Simulation summary

SnMgAg2Te4 (space group I-42m) was studied in r2SCAN + spin-orbit coupling (remark: The undoped crystal's own electrons and holes change the coefficient by 10 μV/K or more up to 10¹⁹ per cm³ at 600 K and up to 10¹⁹ at 900 K, and the second set's often at heavier doping and lower temperature too. Those values, of which some even have their sign reversed, hang on the gap, and on giving electrons and holes the same relaxation time. r2SCAN usually makes a gap too narrow. HSE06 gives these bands a gap of 0.64 eV), where its intrinsic σ/τ at room temperature equals 0.0059 ×10¹⁸ per Ω m s, its intrinsic σ/τ at 600 K equals 0.19 ×10¹⁸ per Ω m s and its intrinsic σ/τ at 900 K equals 0.85 ×10¹⁸ per Ω m s.
SnHgS (space group P2_1/m) was studied in r2SCAN + spin-orbit coupling (remark: The undoped crystal's own electrons and holes change the coefficient by 10 μV/K or more up to 10²⁰ per cm³ at 300 K, up to 10²⁰ at 600 K and up to 10²⁰ at 900 K, and the second set's often at heavier doping and lower temperature too. Those values hang on the overlap, and on giving electrons and holes the same relaxation time. r2SCAN can close a real gap. HSE06 gives these bands no gap), where its undoped σ/τ along the least conducting axis at room temperature equals 3.8 ×10¹⁸ per Ω m s, its undoped σ/τ along the least conducting axis at 600 K equals 5.4 ×10¹⁸ per Ω m s and its undoped σ/τ along the least conducting axis at 900 K equals 7.9 ×10¹⁸ per Ω m s.
Within r2SCAN + spin-orbit coupling, Ga4CdAs4S (space group R3m) (remark: The undoped crystal's own electrons and holes change the coefficient by 10 μV/K or more up to 10¹⁸ per cm³ at 900 K, and the second set's often at heavier doping and lower temperature too. Those values hang on the gap, and on giving electrons and holes the same relaxation time. r2SCAN usually makes a gap too narrow. HSE06 gives these bands a gap of 1.17 eV) is found to have an intrinsic σ/τ at 600 K of 0.0014 ×10¹⁸ per Ω m s and an intrinsic σ/τ at 900 K of 0.032 ×10¹⁸ per Ω m s.
CoNbSi (space group Pnma) was studied in r2SCAN + spin-orbit coupling (remark: The undoped crystal's own electrons and holes change the coefficient by 10 μV/K or more up to 10²¹ per cm³ at 300 K, up to 10²¹ at 600 K and up to 10²¹ at 900 K, and the second set's often at heavier doping and lower temperature too. Those values, of which some even have their sign reversed, hang on the overlap, and on giving electrons and holes the same relaxation time), where its intrinsic σ/τ at room temperature equals 51 ×10¹⁸ per Ω m s, its intrinsic σ/τ at 600 K equals 53 ×10¹⁸ per Ω m s and its intrinsic σ/τ at 900 K equals 56 ×10¹⁸ per Ω m s.
ScCuBaTeSe2 (space group Cmcm) was studied in r2SCAN + spin-orbit coupling (remark: The undoped crystal's own electrons and holes change the coefficient by 10 μV/K or more up to 10¹⁸ per cm³ at 600 K and up to 10¹⁹ at 900 K, and the second set's often at heavier doping and lower temperature too. Those values hang on the gap, and on giving electrons and holes the same relaxation time. r2SCAN usually makes a gap too narrow. HSE06 gives these bands a gap of 0.93 eV), where its undoped electrical conductivity over relaxation time along the a axis at room temperature equals 0.00019 ×10¹⁸ per Ω m s, its undoped electrical conductivity over relaxation time along the a axis at 600 K equals 0.066 ×10¹⁸ per Ω m s, its undoped electrical conductivity over relaxation time along the a axis at 900 K equals 0.60 ×10¹⁸ per Ω m s, its σb/τ (undoped, 300 K) equals 2.7e-05 ×10¹⁸ per Ω m s, its σb/τ (undoped, 600 K) equals 0.0088 ×10¹⁸ per Ω m s and its σb/τ (undoped, 900 K) equals 0.071 ×10¹⁸ per Ω m s.
Ga3AsTeSe2 (space group Cm) was studied in HSE06 + spin-orbit coupling, where its intrinsic σ/τ at 600 K equals 0.00084 ×10¹⁸ per Ω m s and its intrinsic σ/τ at 900 K equals 0.024 ×10¹⁸ per Ω m s.
CuCdGaS3 (space group Cm) was studied in HSE06 + spin-orbit coupling, where its intrinsic σ/τ at 900 K equals 0.0011 ×10¹⁸ per Ω m s.
Within r2SCAN + spin-orbit coupling, AuBaP (space group P6_3/mmc) (remark: The undoped crystal's own electrons and holes change the coefficient by 10 μV/K or more up to 10²⁰ per cm³ at 300 K, up to 10²⁰ at 600 K and up to 10²⁰ at 900 K, and the second set's often at heavier doping and lower temperature too. Those values, of which some even have their sign reversed, hang on the overlap, and on giving electrons and holes the same relaxation time. r2SCAN can close a real gap) is found to have an undoped electrical conductivity over relaxation time along the a axis at room temperature of 28 ×10¹⁸ per Ω m s, an undoped electrical conductivity over relaxation time along the a axis at 600 K of 32 ×10¹⁸ per Ω m s, an undoped electrical conductivity over relaxation time along the a axis at 900 K of 39 ×10¹⁸ per Ω m s, a σc/τ (undoped, 300 K) of 9.2 ×10¹⁸ per Ω m s, a σc/τ (undoped, 600 K) of 9.6 ×10¹⁸ per Ω m s and a σc/τ (undoped, 900 K) of 10 ×10¹⁸ per Ω m s.
Cu2ZnSnS4 (space group Pmn21) was studied in HSE06 + spin-orbit coupling, where its intrinsic σ/τ at 900 K equals 0.0028 ×10¹⁸ per Ω m s.
Ni2TiMgSb2 (space group I-42d) was studied in r2SCAN + spin-orbit coupling (remark: The undoped crystal's own electrons and holes change the coefficient by 10 μV/K or more up to 10¹⁹ per cm³ at 600 K and up to 10²⁰ at 900 K, and the second set's often at heavier doping and lower temperature too. Those values hang on the gap, and on giving electrons and holes the same relaxation time. HSE06 gives these bands a gap of 0.54 eV), where its undoped electrical conductivity over relaxation time along the a axis at room temperature equals 0.00059 ×10¹⁸ per Ω m s, its undoped electrical conductivity over relaxation time along the a axis at 600 K equals 0.13 ×10¹⁸ per Ω m s, its undoped electrical conductivity over relaxation time along the a axis at 900 K equals 1.0 ×10¹⁸ per Ω m s, its σc/τ (undoped, 300 K) equals 0.00032 ×10¹⁸ per Ω m s, its σc/τ (undoped, 600 K) equals 0.084 ×10¹⁸ per Ω m s and its σc/τ (undoped, 900 K) equals 0.77 ×10¹⁸ per Ω m s.
Within r2SCAN + spin-orbit coupling, SnTl2O3 (space group Pnma) is found to have an intrinsic σ/τ at 900 K of 0.0018 ×10¹⁸ per Ω m s.
TiBaN2 (space group P4/nmm) was studied in r2SCAN + spin-orbit coupling (remark: The undoped crystal's own electrons and holes change the coefficient by 10 μV/K or more up to 10¹⁸ per cm³ at 900 K, and the second set's often at heavier doping and lower temperature too. Those values hang on the gap, and on giving electrons and holes the same relaxation time. r2SCAN usually makes a gap too narrow. HSE06 gives these bands a gap of 1.74 eV), where its undoped electrical conductivity over relaxation time along the a axis at 600 K equals 0.0019 ×10¹⁸ per Ω m s and its undoped electrical conductivity over relaxation time along the a axis at 900 K equals 0.073 ×10¹⁸ per Ω m s.
YAsOSe2 (space group P4/nmm) was studied in r2SCAN + spin-orbit coupling (remark: The undoped crystal's own electrons and holes change the coefficient by 10 μV/K or more up to 10¹⁸ per cm³ at 300 K, up to 10¹⁹ at 600 K and up to 10²⁰ at 900 K, and the second set's often at heavier doping and lower temperature too. Those values, of which some even have their sign reversed, hang on the gap, and on giving electrons and holes the same relaxation time. r2SCAN usually makes a gap too narrow), where its undoped electrical conductivity over relaxation time along the a axis at 600 K equals 11 ×10¹⁸ per Ω m s and its undoped electrical conductivity over relaxation time along the a axis at 900 K equals 26 ×10¹⁸ per Ω m s.
Within HSE06 + spin-orbit coupling, CaSr2BaSb2O (space group I4mm) is found to have an intrinsic σ/τ at 600 K of 1.7e-05 ×10¹⁸ per Ω m s and an intrinsic σ/τ at 900 K of 0.0019 ×10¹⁸ per Ω m s.
Within r2SCAN + spin-orbit coupling, CaP2 (space group P21/c) (remark: The undoped crystal's own electrons and holes change the coefficient by 10 μV/K or more up to 10¹⁸ per cm³ at 900 K, and the second set's often at heavier doping and lower temperature too. Those values hang on the gap, and on giving electrons and holes the same relaxation time. r2SCAN usually makes a gap too narrow. HSE06 gives these bands a gap of 1.52 eV) is found to have an intrinsic σ/τ at 600 K of 0.00018 ×10¹⁸ per Ω m s and an intrinsic σ/τ at 900 K of 0.011 ×10¹⁸ per Ω m s.
Within HSE06 + spin-orbit coupling, monoclinic lanthanum disulphide is found to have an intrinsic electrical conductivity in the most conductive direction divided by the relaxation time at 900 K of 0.0032 ×10¹⁸ per Ω m s, an undoped electrical conductivity over relaxation time along the second principal axis at 900 K of 0.0026 ×10¹⁸ per Ω m s and an undoped σ/τ along the least conducting axis at 900 K of 0.00096 ×10¹⁸ per Ω m s.